Computed values

orthorhombic SrSc<sub>2</sub>Ga<sub>4</sub> (space group Immm, no. 71) by r²SCAN → absorptive part of the interband relative permittivity at 3 eV 12, absorptive part of the interband relative permittivity at 5 eV 9.1
Pt5CdSb (space group P4/mmm) by r²SCAN → absorptive part of the interband relative permittivity at 0.5 eV 34, absorptive part of the interband relative permittivity at 0.75 eV 46, absorptive part of the interband relative permittivity at 1 eV 68, absorptive part of the interband relative permittivity at 1.25 eV 44, absorptive part of the interband relative permittivity at 1.5 eV 33, absorptive part of the interband relative permittivity at 2 eV 29
tetragonal La<sub>2</sub>PdAu<sub>3</sub>Ge<sub>4</sub> (space group P-4m2, no. 115) by r²SCAN → absorptive part of the interband relative permittivity at 0.5 eV 68, absorptive part of the interband relative permittivity at 0.75 eV 38, absorptive part of the interband relative permittivity at 1 eV 26, absorptive part of the interband relative permittivity at 1.25 eV 18, absorptive part of the interband relative permittivity at 1.5 eV 18, absorptive part of the interband relative permittivity at 2 eV 19
tetragonal Zr<sub>4</sub>NiPd (space group P4/mcc, no. 124) by r²SCAN → absorptive part of the interband relative permittivity at 0.5 eV 122, absorptive part of the interband relative permittivity at 0.75 eV 84, absorptive part of the interband relative permittivity at 1 eV 59, absorptive part of the interband relative permittivity at 1.25 eV 44, absorptive part of the interband relative permittivity at 1.5 eV 30, absorptive part of the interband relative permittivity at 2 eV 21
MgPd8Sn2 (space group Immm) by r²SCAN → absorptive part of the interband relative permittivity at 3 eV 9.3, absorptive part of the interband relative permittivity at 5 eV 5.3
cubic Li<sub>2</sub>CdSb (space group Fm-3m, no. 225) by r²SCAN → absorptive part of the interband relative permittivity at 3 eV 15, absorptive part of the interband relative permittivity at 5 eV 4.9
tetragonal BaSrCa<sub>2</sub>Cu (space group P4/mmm, no. 123) by r²SCAN → absorptive part of the interband relative permittivity at 3 eV 4.0, absorptive part of the interband relative permittivity at 5 eV 2.3
orthorhombic Y<sub>2</sub>PdGe (space group Amm2, no. 38) by r²SCAN → absorptive part of the interband relative permittivity at 0.5 eV 21, absorptive part of the interband relative permittivity at 0.75 eV 29, absorptive part of the interband relative permittivity at 1 eV 30, absorptive part of the interband relative permittivity at 1.25 eV 28, absorptive part of the interband relative permittivity at 1.5 eV 22, absorptive part of the interband relative permittivity at 2 eV 17
trigonal Sc<sub>3</sub>HfAl<sub>8</sub> (space group P3m1, no. 156) by r²SCAN → absorptive part of the interband relative permittivity at 3 eV 18, absorptive part of the interband relative permittivity at 5 eV 9.3
monoclinic Y<sub>2</sub>Pd<sub>2</sub>Ag<sub>3</sub> (space group C2/m, no. 12) by r²SCAN → absorptive part of the interband relative permittivity at 3 eV 11, absorptive part of the interband relative permittivity at 5 eV 6.4
monoclinic Zr<sub>2</sub>Sn<sub>3</sub> (space group C2/m, no. 12) by r²SCAN → absorptive part of the interband relative permittivity at 0.5 eV 55, absorptive part of the interband relative permittivity at 0.75 eV 47, absorptive part of the interband relative permittivity at 1 eV 37, absorptive part of the interband relative permittivity at 1.25 eV 28, absorptive part of the interband relative permittivity at 1.5 eV 30, absorptive part of the interband relative permittivity at 2 eV 29
orthorhombic Ba<sub>3</sub>Pd<sub>2</sub>P<sub>3</sub> (space group Cmcm, no. 63) by r2SCAN+rVV10 → absorptive part of the interband relative permittivity at 3 eV 8.1, absorptive part of the interband relative permittivity at 5 eV 7.0